Computed values

Q: What does MACE-MPA-0 (machine-learned potential) give for Ga3AlN3P [P3m1]?
A: The shear modulus (Hill average) is 64.66 GPa, the Young's modulus (Hill average) is 163.8 GPa, the elastic constant C11 is 199.0 GPa, the elastic constant C12 is 69.46 GPa, the elastic constant C13 is 68.54 GPa and the elastic constant C33 is 244.4 GPa.